Calculated properties

formula, space group, method, remark, result, measured
B8 BaO, -, r2SCAN, -, vibrational entropy at 50 K 8.0 J/(mol K); vibrational entropy at 100 K 24.0 J/(mol K); vibrational entropy at 200 K 50.0 J/(mol K); vibrational entropy at 298 K 67.8 J/(mol K); vibrational entropy at 600 K 101.4 J/(mol K); vibrational entropy at 1000 K 126.6 J/(mol K), "BaO (phase not stated): standard entropy = 16.8 cal/(mol K) (298 K, nonstoichiometric phase)"
amorphous La71Zr29 oxide, -, r2SCAN+rVV10, a learned potential made the glass, phonon contribution to the entropy at 300 K 2.93 k_B per atom; zero-point energy 53.7 meV atom⁻¹, -
PPdSr₆, #12, r2SCAN+rVV10, -, distance to the convex hull 76 meV atom⁻¹; cohesive energy (E_coh) 2.96 eV atom⁻¹; N(EF) 0.60 per eV per atom; bare Sommerfeld coefficient 11.28 mJ/(mol K²); density ρ 3.15 g cm⁻³, -
Au₂GaSi₂, #11, "PET-MAD, harmonic, at constant volume, on a structure that the potential relaxed and DFT didn't", -, harmonic heat capacity at 298 K by a learned potential 112.5 J/(mol K), -
Pd₂Zr, #139, "r2SCAN, harmonic, at constant volume", -, CV(298 K) from r2SCAN harmonic phonons 72.3 J/(mol K), -
glassy Al₀.₆₇Zr₀.₂₇Nb₀.₀₆O₁.₆₉₅, -, r2SCAN+rVV10, a learned potential made the glass, phonon contribution to the entropy at 300 K 1.80 k_B per atom; zero-point energy 83.1 meV atom⁻¹, -
AlMnPt, #194, "r2SCAN, harmonic, at constant volume", -, CV(298 K) from r2SCAN harmonic phonons 69.0 J/(mol K), -
glassy Zr₀.₃₆Ta₀.₃Ge₀.₂₂Te₀.₁₂O₂.₁₅, -, r2SCAN+rVV10, a learned potential made the glass, phonon contribution to the entropy at 300 K 2.37 k_B per atom; zero-point energy 71.4 meV atom⁻¹, -
CaHf5O11, Cmcm, "r2SCAN, harmonic", -, "vibrational entropy S_vib at 298 K (r2SCAN) 369 J/(mol K); frequency of the top phonon branch at Γ at the r2SCAN level, ignoring LO-TO splitting 848 cm-1; frequency of the most unstable phonon mode from r2SCAN (negative, or 0 if all modes are stable) 0 cm-1; r2SCAN-calculated lowest optical vibrational frequency at Γ (minus sign for imaginary modes) 37 cm-1; ⟨ωph⟩ (r2SCAN) 341 cm-1; zero-point energy (ZPE) calculated with r2SCAN 63.5 meV atom⁻¹", -
Ga₂MnSc, #63, r2SCAN, -, distance to the convex hull 3 meV atom⁻¹; cohesive energy (E_coh) 3.72 eV atom⁻¹; N(EF) 0.50 per eV per atom; bare Sommerfeld coefficient 4.76 mJ/(mol K²); density ρ 5.88 g cm⁻³, -
Cu₂HgSe₄Sn, #31, r2SCAN+rVV10, -, isochoric heat capacity CV at T = 50 K 84.0 J/(mol K); isochoric heat capacity CV at T = 100 K 145.6 J/(mol K); isochoric heat capacity CV at T = 200 K 182.4 J/(mol K); isochoric heat capacity CV at T = 298 K 191.2 J/(mol K); isochoric heat capacity CV at T = 600 K 197.6 J/(mol K); isochoric heat capacity CV at T = 1000 K 199.2 J/(mol K), -
ordered InSn₀.₅Ge₀.₅Te₂, #10, r2SCAN+rVV10, -, distance to the convex hull 80 meV atom⁻¹; cohesive energy (E_coh) 3.11 eV atom⁻¹; N(EF) 0.42 per eV per atom; bare Sommerfeld coefficient 3.92 mJ/(mol K²); density ρ 6.60 g cm⁻³; ΔHf (incl. SOC) -0.246 eV atom⁻¹, -
CrIr, #51, PBEsol+DMFT, -, Sommerfeld coefficient γ 5.014 mJ/(mol K²), -
ScPd2In2, R-3m, r2SCAN, -, distance to the convex hull 94 meV atom⁻¹; cohesive energy (E_coh) 4.06 eV atom⁻¹; N(EF) 0.32 per eV per atom; bare Sommerfeld coefficient 3.80 mJ/(mol K²); density ρ 8.70 g cm⁻³, -
InMg₃, #194, r2SCAN, -, vibrational entropy at 50 K 15.2 J/(mol K); vibrational entropy at 100 K 49.2 J/(mol K); vibrational entropy at 200 K 104.0 J/(mol K); vibrational entropy at 298 K 140.8 J/(mol K); vibrational entropy at 600 K 208.4 J/(mol K); vibrational entropy at 1000 K 258.8 J/(mol K), -
Ga₃Sb₃Ti₁₀, #189, r2SCAN, -, distance to the convex hull 48 meV atom⁻¹; cohesive energy (E_coh) 4.48 eV atom⁻¹; N(EF) 0.61 per eV per atom; bare Sommerfeld coefficient 23.0 mJ/(mol K²); density ρ 6.23 g cm⁻³; ΔHf (incl. SOC) -0.541 eV atom⁻¹, -